Simulation summary

Calculations on tetragonal Cs2AlH5 (P4/mmm) with mBEEF yield a volume of the unit cell (8 atoms) of 169.4 Å³.